At the r²SCAN level, CsLaO2 [P63/mmc, hexagonal] shows an energy above hull of 0.0 meV/atom, a cohesive energy of 5.37 eV/atom and a density of 5.96 g/cm³.